First-principles data

We ran r2SCAN+rVV10 on amorphous Ta0.84Zr0.16O2.42 (remark: a learned potential made the glass) and found that its mean Born charge (O) is -2.50 e, its mean Born charge (Ta) is 6.11 e and its mean Born charge (Zr) is 5.55 e.
When ordered Zr0.6Ti0.4N (010) (Immm) (6.7-Å-thick slab) is calculated with r2SCAN meta-GGA, the calculated band gap is 0.00 eV.
When BaAgGe3 (barium silver germanide) (I4mm) is calculated with optB88-vdW, the formation energy is -0.37 eV/atom.
We ran r2SCAN meta-GGA on the (010) surface of H-type La2Si2O7 (P-1) (ending in half a plane of O over O, from the bulk band edges) and found that its surface electron affinity is 2.18 eV.
When a substitutional Ag impurity at the Cd site (Ag_Cd) in BaCaCdSb2 (barium calcium cadmium antimonide) (Cmc21) (substituted fraction x = 1/6) is calculated with HSE06 hybrid DFT (remark: doubtful: it includes the strain energy of another functional's geometry), the substitution energy is 0.72 eV.
We ran HSEsol on Y2SeH4 (R-3m) (constrained to the Y2SH4 lattice) and found that its lowest optical phonon at the zone centre (negative if imaginary) is 126.1 cm⁻¹.
We ran r2SCAN+rVV10 on rock-salt LaBi (100)/cubic TiN (100) and found that its work of separation is 0.881 J/m², its shortest distance across is 2.68 Å and its contact potential is 1.01 eV.
When Cs2TaI2Cl4 (I4/mmm) is calculated with r2SCAN+rVV10 shifted to the HSE06 gap, the calculated onset above band gap is 0.54 eV, the onset of direct absorption at 10 per μm is 1.56 eV, the direct absorption at 589 nm is 0.00 per μm and the efficiency of an ideal solar cell 0.5 μm thick by direct absorption is 7.0 %.